Calculated properties

| compound | space group | functional | result |
|---|---|---|---|
| C10H16I2N2O2 | P21/c | r²SCAN+rVV10 | principal component of the electric field gradient at the oxygen site -12.9 ×10²¹ V/m²; O-site field-gradient asymmetry parameter 0.86; magnitude of e²qQ/h at the O site 8.00 MHz; max. NQR freq. (O) 2.17 MHz; principal component of the electric field gradient at the nitrogen site 2.75 ×10²¹ V/m²; N-site field-gradient asymmetry parameter 0.37 |
| rhombohedral La3 Ni1 Pt2 Rh6 | #166 | r2SCAN | principal component of the electric field gradient at the nickel site -1.63 ×10²¹ V/m²; Ni-site field-gradient asymmetry parameter 0.00; magnitude of e²qQ/h at the Ni site 6.40 MHz; max. NQR freq. (Ni) 3.20 MHz; principal component of the electric field gradient at the rhodium site -6.71 ×10²¹ V/m²; Rh-site field-gradient asymmetry parameter 0.55 |
| monoclinic Ni1 O4 S1 Tl1 | #11 | r²SCAN+U | principal component of the electric field gradient at the thallium site -41.5 ×10²¹ V/m²; Tl-site field-gradient asymmetry parameter 0.14; principal component of the electric field gradient at the nickel site -5.50 ×10²¹ V/m²; Ni-site field-gradient asymmetry parameter 0.42; magnitude of e²qQ/h at the Ni site 21.5 MHz; max. NQR freq. (Ni) 11.1 MHz |
| Sr2FeTaO6 | P21/c | r²SCAN+U | principal component of the electric field gradient at the strontium site -2.80 ×10²¹ V/m²; Sr-site field-gradient asymmetry parameter 0.17; magnitude of e²qQ/h at the Sr site 20.7 MHz; max. NQR freq. (Sr) 3.44 MHz; principal component of the electric field gradient at the iron site 0.31 ×10²¹ V/m²; Fe-site field-gradient asymmetry parameter 0.41 |
| tetragonal In1 Pt1 Rh1 Sc1 | #119 | r2SCAN | principal component of the electric field gradient at the scandium site -0.87 ×10²¹ V/m²; Sc-site field-gradient asymmetry parameter 0.00; magnitude of e²qQ/h at the Sc site 4.61 MHz; max. NQR freq. (Sc) 0.988 MHz; Rh-site field-gradient asymmetry parameter 0.00 |
| hexagonal Cu3 La1 Pd2 | #191 | r2SCAN | principal component of the electric field gradient at the lanthanum site 13.2 ×10²¹ V/m²; La-site field-gradient asymmetry parameter 0.00; magnitude of e²qQ/h at the La site 65.8 MHz; max. NQR freq. (La) 14.1 MHz; principal component of the electric field gradient at the palladium site -8.59 ×10²¹ V/m²; Pd-site field-gradient asymmetry parameter 0.00 |
| orthorhombic Ni1 Pd3 Sn2 | #72 | r2SCAN | principal component of the electric field gradient at the nickel site 2.41 ×10²¹ V/m²; Ni-site field-gradient asymmetry parameter 0.81; magnitude of e²qQ/h at the Ni site 9.43 MHz; max. NQR freq. (Ni) 5.20 MHz; principal component of the electric field gradient at the tin site -7.56 ×10²¹ V/m²; Sn-site field-gradient asymmetry parameter 0.11 |
| trigonal Mg1 O8 Si2 Sr3 | #164 | r2SCAN | principal component of the electric field gradient at the magnesium site -0.44 ×10²¹ V/m²; Mg-site field-gradient asymmetry parameter 0.00; magnitude of e²qQ/h at the Mg site 2.13 MHz; max. NQR freq. (Mg) 0.638 MHz; principal component of the electric field gradient at the silicon site -2.84 ×10²¹ V/m²; Si-site field-gradient asymmetry parameter 0.00 |
| monoclinic Cr1 N2 Se2 | #12 | r²SCAN+rVV10 | principal component of the electric field gradient at the chromium site -4.43 ×10²¹ V/m²; Cr-site field-gradient asymmetry parameter 0.17; magnitude of e²qQ/h at the Cr site 16.1 MHz; max. NQR freq. (Cr) 8.07 MHz; principal component of the electric field gradient at the nitrogen site -11.5 ×10²¹ V/m²; N-site field-gradient asymmetry parameter 0.01 |
| SrHgSnS4 | Ama2 | r²SCAN+rVV10 | principal component of the electric field gradient at the strontium site -3.16 ×10²¹ V/m²; Sr-site field-gradient asymmetry parameter 0.57; magnitude of e²qQ/h at the Sr site 23.3 MHz; max. NQR freq. (Sr) 3.78 MHz; principal component of the electric field gradient at the tin site -9.15 ×10²¹ V/m²; Sn-site field-gradient asymmetry parameter 0.54 |
| orthorhombic Co1 P1 Rh1 | #62 | r2SCAN | principal component of the electric field gradient at the cobalt site -1.42 ×10²¹ V/m²; Co-site field-gradient asymmetry parameter 0.31; magnitude of e²qQ/h at the Co site 14.4 MHz; max. NQR freq. (Co) 3.05 MHz; principal component of the electric field gradient at the rhodium site 3.30 ×10²¹ V/m²; Rh-site field-gradient asymmetry parameter 0.66 |
| monoclinic Hf1 O6 Ra1 Sr1 Zr1 | #11 | r2SCAN | principal component of the electric field gradient at the hafnium site -1.00 ×10²¹ V/m²; Hf-site field-gradient asymmetry parameter 0.54; magnitude of e²qQ/h at the Hf site 81.7 MHz; max. NQR freq. (Hf) 17.0 MHz; principal component of the electric field gradient at the zirconium site -0.51 ×10²¹ V/m²; Zr-site field-gradient asymmetry parameter 0.19 |
| Na2IrAgH6 | P-3m1 | r2SCAN | principal component of the electric field gradient at the hydrogen site 1.13 ×10²¹ V/m²; H-site field-gradient asymmetry parameter 0.08; magnitude of e²qQ/h at the H site 0.078 MHz; max. NQR freq. (H) 0.060 MHz |
| tetragonal Ag1 Al3 La1 | #119 | r2SCAN | principal component of the electric field gradient at the lanthanum site 4.61 ×10²¹ V/m²; La-site field-gradient asymmetry parameter 0.00; magnitude of e²qQ/h at the La site 22.9 MHz; max. NQR freq. (La) 4.92 MHz; principal component of the electric field gradient at the silver site -5.64 ×10²¹ V/m²; Ag-site field-gradient asymmetry parameter 0.00 |
| orthorhombic Bi1 Er1 O9 W2 | #62 | r2SCAN | principal component of the electric field gradient at the bismuth site -39.0 ×10²¹ V/m²; Bi-site field-gradient asymmetry parameter 0.45; magnitude of e²qQ/h at the Bi site 398 MHz; max. NQR freq. (Bi) 65.3 MHz |
| Rb2LiInF6 | Fm-3m | r2SCAN | principal component of the electric field gradient at the rubidium site 0.00 ×10²¹ V/m²; principal component of the electric field gradient at the lithium site 0.00 ×10²¹ V/m²; principal component of the electric field gradient at the indium site 0.00 ×10²¹ V/m²; principal component of the electric field gradient at the fluorine site 8.12 ×10²¹ V/m²; F-site field-gradient asymmetry parameter 0.00 |
| orthorhombic Ga1 Hf1 Pd2 | #59 | r2SCAN | principal component of the electric field gradient at the palladium site -2.35 ×10²¹ V/m²; Pd-site field-gradient asymmetry parameter 0.27; magnitude of e²qQ/h at the Pd site 37.5 MHz; max. NQR freq. (Pd) 11.1 MHz; principal component of the electric field gradient at the hafnium site -4.39 ×10²¹ V/m²; Hf-site field-gradient asymmetry parameter 0.58 |
| trigonal Ca3 Se1 Te2 | #164 | r²SCAN+rVV10 | principal component of the electric field gradient at the tellurium site 2.97 ×10²¹ V/m²; Te-site field-gradient asymmetry parameter 0.00; principal component of the electric field gradient at the selenium site -3.44 ×10²¹ V/m²; Se-site field-gradient asymmetry parameter 0.00 |
| delafossite AgScO2 | - | r2SCAN | principal component of the electric field gradient at the oxygen site 5.55 ×10²¹ V/m²; O-site field-gradient asymmetry parameter 0.00; magnitude of e²qQ/h at the O site 3.43 MHz; max. NQR freq. (O) 1.03 MHz |
| hexagonal In3 Rh1 Sn2 Y3 | #189 | r2SCAN | principal component of the electric field gradient at the yttrium site 2.11 ×10²¹ V/m²; Y-site field-gradient asymmetry parameter 0.51; principal component of the electric field gradient at the rhodium site 3.57 ×10²¹ V/m²; Rh-site field-gradient asymmetry parameter 0.00; principal component of the electric field gradient at the indium site -15.1 ×10²¹ V/m²; In-site field-gradient asymmetry parameter 0.07 |
| rhombohedral F6 K1 Li2 Tl1 | #146 | r2SCAN | principal component of the electric field gradient at the potassium site 2.27 ×10²¹ V/m²; K-site field-gradient asymmetry parameter 0.00; magnitude of e²qQ/h at the K site 3.32 MHz; max. NQR freq. (K) 1.66 MHz; principal component of the electric field gradient at the thallium site 7.99 ×10²¹ V/m²; Tl-site field-gradient asymmetry parameter 0.00 |
| tetragonal Li2 Mn1 O4 Ti1 | #119 | r²SCAN+U | principal component of the electric field gradient at the manganese site 6.07 ×10²¹ V/m²; Mn-site field-gradient asymmetry parameter 0.00; magnitude of e²qQ/h at the Mn site 48.5 MHz; max. NQR freq. (Mn) 14.5 MHz; principal component of the electric field gradient at the titanium site -6.81 ×10²¹ V/m²; Ti-site field-gradient asymmetry parameter 0.00 |
| orthorhombic Ag1 Ba1 Mg1 Sr1 | #38 | r2SCAN | principal component of the electric field gradient at the silver site 5.65 ×10²¹ V/m²; Ag-site field-gradient asymmetry parameter 0.23 |
| monoclinic Na2 Se1 Te2 Zr1 | #12 | r²SCAN+rVV10 | principal component of the electric field gradient at the selenium site 1.88 ×10²¹ V/m²; Se-site field-gradient asymmetry parameter 0.90 |